In4B (P2/m) by r²SCAN => formation enthalpy 0.1 eV atom⁻¹
C8H13I2NO (P2_1) by r2SCAN+rVV10 => second-order elastic constant C11 24.1 GPa, second-order elastic constant C12 6.3 GPa, second-order elastic constant C13 13.6 GPa, second-order elastic constant C22 17.1 GPa, second-order elastic constant C23 2.6 GPa, second-order elastic constant C33 18.4 GPa
LaTaN3 (P1) by r²SCAN => convex hull distance ΔE_hull 71 meV atom⁻¹, cohesive energy 6.61 eV atom⁻¹, mass per unit volume 8.83 g/cm³, E_form (SOC) -1.359 eV atom⁻¹
BeSiAs2(112) surface (P-4m2) by r²SCAN => surface ionization energy 5.4 eV
CaCu6Sb4 (P-6) by r²SCAN => spectral position of the reflectivity minimum 480 nm, minimum reflectance of the dip 50 %
Zn3Al2Se6 (R3) by r²SCAN => highest LO frequency of the IR-active modes 382 cm-1
Rb4AuSb (C2/c), recoil-free γ-ray resonance absorption by antimony-121 by r²SCAN => Sb IS vs. InSb 0.60 mm/s, quadrupolar coupling constant at the Sb nucleus -2.53 mm/s, EFG tensor eigenvalue Vzz for Sb 5.78 ×10²¹ V/m², EFG asymmetry (Sb) 0.35
Sr2Hf3O8 (C2/m), point defect Al_Hf, Wyckoff site 4h, x = 0, y = 0.26, z = 0.5 by r2SCAN with HSE06 band edges (remark: further charges may be stable) => unpaired-spin count for q = +2 1, unpaired-spin count for q = 0 1, unpaired-spin count for q = -1 0.00